Calculated properties

Within r2SCAN+U, the random-alloy phase of Ca(VₓRh₁₋ₓ)₂O₄ (x = 0.25) [Pnma] is found to have a mean sizes of spin moments in atomic spheres (V) of 1.48 μB.

The random-alloy phase of NbₓGd₁₋ₓB₂ (x = 0.75) [P6/mmm] was studied in r²SCAN, where its mean sizes of spin moments in atomic spheres (Gd) equals 6.89 μB.

The random-alloy phase of VₓRh₁₋ₓO₂ (x = 0.5) [Pmma] was studied in r2SCAN+U, where its mean sizes of spin moments in atomic spheres (Rh) equals 0.29 μB and its mean sizes of spin moments in atomic spheres (V) equals 0.71 μB.

The random-alloy phase of (VₓMn₁₋ₓ)₂O₅ (x = 0.875) [Pmmn] was studied in r2SCAN+rVV10, where its mean sizes of spin moments in atomic spheres (Mn) equals 1.54 μB.

Within r²SCAN, the random-alloy phase of Ta₁₋ₓCrₓ (x = 0.75) [Im3̄m] is found to have a mean sizes of spin moments in atomic spheres (Cr) of 2.34 μB and a mean sizes of spin moments in atomic spheres (Ta) of 0.34 μB.

A random alloy of Gd2Ti0.75Sn1.25O7 [Fd-3m] was studied in r²SCAN, where its mean sizes of spin moments in atomic spheres (Gd) equals 6.84 μB.

A random alloy of YTi0.75Fe0.25O3 [Pnma] was studied in r2SCAN+U, where its mean sizes of spin moments in atomic spheres (Ti) equals 0.44 μB and its mean sizes of spin moments in atomic spheres (Fe) equals 3.40 μB.

Within r²SCAN, a random alloy of Si2.875Fe0.125N4 [P63/m] is found to have a mean sizes of spin moments in atomic spheres (Fe) of 2.92 μB.